DFT results

- Zr2TiHfO8 in C222, orthorhombic: r²SCAN unit cell volume (24 atoms) 324.4 Å³, volume per atom 13.52 Å³